DFT results

1. ScMo2N3 in P31: r2SCAN meta-GGA unit cell volume (36 atoms) 375.5 Å³, volume per atom 10.43 Å³
2. vacancy-ordered double perovskite Cs2SnCl6 in Fm-3m: PBEsol+D3(BJ) unit cell volume (36 atoms) 1015 Å³
3. AuZnBa2 in No. 156: rSCAN unit cell volume (4 atoms) 167.6 Å³
4. Ga2In3P3As2 in No. 8: PET-MAD-S 1.6 (machine-learned potential) unit cell volume 487.9 Å³, number of atoms in the cell 20